{"compound": "O3Ti2Zr", "space_group": "P-6", "method": "r²SCAN", "conventional cell volume [Å³]": 67.44, "number of formula units Z": 1, "volume per atom [Å³]": 11.24}
{"compound": "gadolinium aluminate", "space_group": "Pnma", "method": "r²SCAN", "conventional cell volume [Å³]": 257.0, "number of formula units Z": 4}
{"compound": "2H-CdI2", "space_group": "P-3m1", "method": "PBEsol+D3(BJ)", "conventional cell volume (3 atoms) [Å³]": 99.20, "volume per atom [Å³]": 33.07}
{"compound": "HfMnMo2", "space_group": "P1", "method": "r²SCAN", "conventional cell volume [Å³]": 1248, "number of formula units Z": 18, "volume per atom [Å³]": 17.33}
{"compound": "Al3GaInN5", "space_group": "Imm2", "method": "PET-OMAD-S (machine-learned potential)", "conventional cell volume (20 atoms) [Å³]": 231.4}
{"compound": "CuGeHfSi", "space_group": "P4/nmm", "method": "MACE-MPA-0 (machine-learned potential)", "conventional cell volume [Å³]": 126.3, "number of formula units Z": 2}
{"compound": "Fe4CoAl", "space_group": "P4/mmm", "method": "r²SCAN", "conventional cell volume [Å³]": 71.28, "number of formula units Z": 1}
{"compound": "Ti2Nb5Pd", "space_group": "I4/mmm", "method": "r²SCAN", "conventional cell volume [Å³]": 274.4, "number of atoms in the cell": 16}